Simulation summary

1. YAu2Si2 in I4/mmm: r2SCAN smallest silicon–silicon separation d_min 2.29 angstrom, NN Au–Si separation 2.54 angstrom, NN Y–Si separation 3.21 angstrom
2. Li4ZnCl6 in Cc: r2SCAN NN Zn–Cl separation 2.22 angstrom, NN Li–Cl separation 2.40 angstrom
3. Ba6Au3IBr2 in C2/m: r2SCAN+rVV10 NN Ba–Au separation 3.20 angstrom, NN Ba–Br separation 3.53 angstrom, NN Ba–I separation 3.61 angstrom
4. SrZn11Ga in C2/m: r2SCAN smallest zinc–zinc separation d_min 2.54 angstrom, NN Zn–Ga separation 2.61 angstrom, NN Sr–Zn separation 3.20 angstrom
5. NpYCs₂S₄ in P2/m, monoclinic: r2SCAN+rVV10 NN Y–S separation 2.77 angstrom, NN Np–S separation 2.82 angstrom, NN Cs–S separation 3.45 angstrom
6. NiCdPbF₆ in P3̄1c, trigonal: r2SCAN+U NN Ni–F separation 2.01 angstrom, NN Cd–F separation 2.23 angstrom, NN Pb–F separation 2.47 angstrom
7. AgSb₃S₅ in C2/m, monoclinic: r2SCAN NN Sb–S separation 2.49 angstrom, NN Ag–S separation 2.55 angstrom
8. Sc6IrGe2 in P-62m: r2SCAN NN Sc–Ir separation 2.71 angstrom, NN Sc–Ge separation 2.78 angstrom